Simulation summary

Compound	Space group	Case	Theory	Remark	Result
BaRh2Ge2	#139	valence-band holes	HSE06 + SOC	-	maximum power factor per unit relaxation time (PF/τ) at 300 K 0.093 ×10¹⁰ W/(m K² s); maximum power factor per unit relaxation time (PF/τ) at 600 K 0.28 ×10¹⁰ W/(m K² s); maximum power factor per unit relaxation time (PF/τ) at 900 K 0.45 ×10¹⁰ W/(m K² s)
rock-salt PbSe	Fm-3m	holes	r²SCAN + SOC	The undoped crystal's own electrons and holes change the coefficient by 10 μV/K or more up to 10¹⁸ per cm³ at 300 K, up to 10¹⁹ at 600 K and up to 10²⁰ at 900 K, and the second set's often at heavier doping and lower temperature too. Those values hang on the gap, and on giving electrons and holes the same relaxation time. r2SCAN usually makes a gap too narrow. HSE06 gives these bands a gap of 0.14 eV	maximum power factor per unit relaxation time (PF/τ) at 300 K 37 ×10¹⁰ W/(m K² s); maximum power factor per unit relaxation time (PF/τ) at 600 K 91 ×10¹⁰ W/(m K² s); maximum power factor per unit relaxation time (PF/τ) at 900 K 150 ×10¹⁰ W/(m K² s)
α-MoO3	#62	mobile electrons	HSE06 + SOC	-	maximum power factor per unit relaxation time (PF/τ) at 300 K 14 ×10¹⁰ W/(m K² s); maximum power factor per unit relaxation time (PF/τ) at 600 K 32 ×10¹⁰ W/(m K² s); maximum power factor per unit relaxation time (PF/τ) at 900 K 50 ×10¹⁰ W/(m K² s)
MgScRhO4	#74	mobile electrons	r²SCAN + SOC	-	max. power factor/τ (Seebeck magnitude ≥ 100 μV/K, T = 300 K) 9.7 ×10¹⁰ W/(m K² s)
2H-MoSeS	#186	valence-band holes	r²SCAN + SOC	The undoped crystal's own electrons and holes change the coefficient by 10 μV/K or more up to 10¹⁸ per cm³ at 900 K, and the second set's often at heavier doping and lower temperature too. Those values hang on the gap, and on giving electrons and holes the same relaxation time. r2SCAN usually makes a gap too narrow. HSE06 gives these bands a gap of 1.35 eV	maximum power factor per unit relaxation time (PF/τ) at 300 K 4.0 ×10¹⁰ W/(m K² s); maximum power factor per unit relaxation time (PF/τ) at 600 K 11 ×10¹⁰ W/(m K² s); maximum power factor per unit relaxation time (PF/τ) at 900 K 21 ×10¹⁰ W/(m K² s)
Y2GeO5	#14	mobile electrons	r²SCAN + SOC	-	maximum power factor per unit relaxation time (PF/τ) at 300 K 2.9 ×10¹⁰ W/(m K² s); maximum power factor per unit relaxation time (PF/τ) at 600 K 7.8 ×10¹⁰ W/(m K² s); maximum power factor per unit relaxation time (PF/τ) at 900 K 14 ×10¹⁰ W/(m K² s)
Ag3Cu3P2S8	#1	mobile electrons	HSE06 + SOC	-	max. power factor/τ (Seebeck magnitude ≥ 100 μV/K, T = 300 K) 2.0 ×10¹⁰ W/(m K² s); max. power factor/τ (Seebeck magnitude ≥ 100 μV/K, T = 600 K) 9.9 ×10¹⁰ W/(m K² s)
Ca(N3)2	#70	mobile electrons	r²SCAN + SOC	-	max. power factor/τ (Seebeck magnitude ≥ 100 μV/K, T = 300 K) 4.7 ×10¹⁰ W/(m K² s); max. power factor/τ (Seebeck magnitude ≥ 100 μV/K, T = 600 K) 16 ×10¹⁰ W/(m K² s)
AgZn2InS4	#121	valence-band holes	r²SCAN + SOC	-	max. power factor/τ (Seebeck magnitude ≥ 100 μV/K, T = 300 K) 17 ×10¹⁰ W/(m K² s)
CuIrSiS4	#74	mobile electrons	r²SCAN + SOC	-	maximum power factor per unit relaxation time (PF/τ) at 300 K 14 ×10¹⁰ W/(m K² s); maximum power factor per unit relaxation time (PF/τ) at 600 K 43 ×10¹⁰ W/(m K² s); maximum power factor per unit relaxation time (PF/τ) at 900 K 69 ×10¹⁰ W/(m K² s)
Sr2Zn3(PO4)2(TeO3)2	P21/c	holes	HSE06 + SOC	The holes are so heavy that they may hop rather than move in bands, which the calculation assumes	maximum power factor per unit relaxation time (PF/τ) at 300 K 6.7 ×10¹⁰ W/(m K² s); maximum power factor per unit relaxation time (PF/τ) at 600 K 5.4 ×10¹⁰ W/(m K² s); maximum power factor per unit relaxation time (PF/τ) at 900 K 4.7 ×10¹⁰ W/(m K² s)
BaSn2	#164	mobile electrons	HSE06 + SOC	-	maximum power factor per unit relaxation time (PF/τ) at 300 K 23 ×10¹⁰ W/(m K² s); maximum power factor per unit relaxation time (PF/τ) at 600 K 66 ×10¹⁰ W/(m K² s); maximum power factor per unit relaxation time (PF/τ) at 900 K 110 ×10¹⁰ W/(m K² s)
La3MoN5	I4/mcm	electrons	r²SCAN + SOC	The undoped crystal's own electrons and holes change the coefficient by 10 μV/K or more up to 10¹⁹ per cm³ at 900 K, and the second set's often at heavier doping and lower temperature too. Those values hang on the gap, and on giving electrons and holes the same relaxation time. r2SCAN usually makes a gap too narrow. HSE06 gives these bands a gap of 1.48 eV	maximum power factor per unit relaxation time (PF/τ) at 300 K 14 ×10¹⁰ W/(m K² s); maximum power factor per unit relaxation time (PF/τ) at 600 K 31 ×10¹⁰ W/(m K² s); maximum power factor per unit relaxation time (PF/τ) at 900 K 39 ×10¹⁰ W/(m K² s)
CdGaPS	#160	valence-band holes	r²SCAN + SOC	-	max. power factor/τ (Seebeck magnitude ≥ 100 μV/K, T = 600 K) 27 ×10¹⁰ W/(m K² s)
InGeO3	#162	mobile electrons	r²SCAN + SOC	-	maximum power factor per unit relaxation time (PF/τ) at 300 K 2.1 ×10¹⁰ W/(m K² s); maximum power factor per unit relaxation time (PF/τ) at 600 K 5.9 ×10¹⁰ W/(m K² s); maximum power factor per unit relaxation time (PF/τ) at 900 K 11 ×10¹⁰ W/(m K² s)
TaPtTe5	#63	valence-band holes	r²SCAN + SOC	The undoped crystal's own electrons and holes change the coefficient by 10 μV/K or more up to 10²¹ per cm³ at 300 K, up to 10²¹ at 600 K and up to 10²¹ at 900 K, and the second set's often at heavier doping and lower temperature too. Those values, of which some even have their sign reversed, hang on the overlap, and on giving electrons and holes the same relaxation time. r2SCAN can close a real gap	maximum power factor per unit relaxation time (PF/τ) at 300 K 0.28 ×10¹⁰ W/(m K² s); maximum power factor per unit relaxation time (PF/τ) at 600 K 0.74 ×10¹⁰ W/(m K² s); maximum power factor per unit relaxation time (PF/τ) at 900 K 1.2 ×10¹⁰ W/(m K² s)
C14H16N2O8Zn	#2	valence-band holes	r²SCAN + SOC	-	maximum power factor per unit relaxation time (PF/τ) at 300 K 20 ×10¹⁰ W/(m K² s); maximum power factor per unit relaxation time (PF/τ) at 600 K 35 ×10¹⁰ W/(m K² s); maximum power factor per unit relaxation time (PF/τ) at 900 K 38 ×10¹⁰ W/(m K² s)
CaAuScSe3	#11	mobile electrons	r²SCAN + SOC	The undoped crystal's own electrons and holes change the coefficient by 10 μV/K or more up to 10²⁰ per cm³ at 300 K, up to 10²⁰ at 600 K and up to 10²⁰ at 900 K, and the second set's often at heavier doping and lower temperature too. Those values, of which some even have their sign reversed, hang on the gap, and on giving electrons and holes the same relaxation time. r2SCAN usually makes a gap too narrow. HSE06 gives these bands a gap of 0.18 eV	maximum power factor per unit relaxation time (PF/τ) at 300 K 5.7 ×10¹⁰ W/(m K² s); maximum power factor per unit relaxation time (PF/τ) at 600 K 9.0 ×10¹⁰ W/(m K² s); maximum power factor per unit relaxation time (PF/τ) at 900 K 11 ×10¹⁰ W/(m K² s)
BaAg2TiF8	#10	valence-band holes	HSE06 + SOC	The holes are so heavy that they may hop rather than move in bands, which the calculation assumes	maximum power factor per unit relaxation time (PF/τ) at 300 K 8.3 ×10¹⁰ W/(m K² s); maximum power factor per unit relaxation time (PF/τ) at 600 K 5.9 ×10¹⁰ W/(m K² s); maximum power factor per unit relaxation time (PF/τ) at 900 K 4.4 ×10¹⁰ W/(m K² s)
Nd2O2(O2)	#12	mobile electrons	HSE	-	maximum power factor per unit relaxation time (PF/τ) at 300 K 8.3 ×10¹⁰ W/(m K² s)
NbRhGe	#62	valence-band holes	r²SCAN + SOC	The undoped crystal's own electrons and holes change the coefficient by 10 μV/K or more up to 10²¹ per cm³ at 300 K, up to 10²¹ at 600 K and up to 10²¹ at 900 K, and the second set's often at heavier doping and lower temperature too. Those values hang on the overlap, and on giving electrons and holes the same relaxation time. HSE06 gives these bands no gap	maximum power factor per unit relaxation time (PF/τ) at 300 K 2.0 ×10¹⁰ W/(m K² s); maximum power factor per unit relaxation time (PF/τ) at 600 K 4.9 ×10¹⁰ W/(m K² s); maximum power factor per unit relaxation time (PF/τ) at 900 K 5.7 ×10¹⁰ W/(m K² s)
HfP2	Pnma	holes	HSE06 + SOC	-	maximum power factor per unit relaxation time (PF/τ) at 300 K 0.51 ×10¹⁰ W/(m K² s); maximum power factor per unit relaxation time (PF/τ) at 600 K 1.8 ×10¹⁰ W/(m K² s); maximum power factor per unit relaxation time (PF/τ) at 900 K 3.1 ×10¹⁰ W/(m K² s)
AlVO4	#63	valence-band holes	r²SCAN + SOC	-	max. power factor/τ (Seebeck magnitude ≥ 100 μV/K, T = 300 K) 7.3 ×10¹⁰ W/(m K² s)
Rb2TeSe2	#36	valence-band holes	HSE06 + SOC	-	maximum power factor per unit relaxation time (PF/τ) at 300 K 7.9 ×10¹⁰ W/(m K² s); maximum power factor per unit relaxation time (PF/τ) at 600 K 17 ×10¹⁰ W/(m K² s); maximum power factor per unit relaxation time (PF/τ) at 900 K 21 ×10¹⁰ W/(m K² s)